{"formula": "monoclinic Co(NO₃)₂·2H₂O", "sg": "P2₁/c", "xc": "r2SCAN+U+rVV10", "cv at 298 K [J/(g K)]": 0.947}
{"formula": "orthorhombic Au₂BaGeS₄", "sg": "C222₁", "xc": "r2SCAN", "cv at 298 K [J/(g K)]": 0.250}
{"formula": "triclinic F₄NiZn", "sg": "P1̄", "xc": "r2SCAN+U", "cv at 298 K [J/(g K)]": 0.638}
{"formula": "half-Heusler BiNiY", "xc": "r2SCAN", "cv at 298 K [J/(g K)]": 0.202}
{"formula": "rhombohedral In₂O₆SnSr", "sg": "R3̄", "xc": "r2SCAN", "cv at 298 K [J/(g K)]": 0.374}
{"formula": "Ga4SnS7", "sg": "Pc", "xc": "r2SCAN", "cv at 298 K [J/(g K)]": 0.430}
{"formula": "rhombohedral PbSnTe₂", "sg": "R3m", "xc": "r2SCAN+rVV10", "cv at 298 K [J/(g K)]": 0.169}
{"formula": "hexagonal B₂Ce₃Cl₃O₆", "sg": "P6₃/m", "xc": "r2SCAN+U", "cv at 298 K [J/(g K)]": 0.406}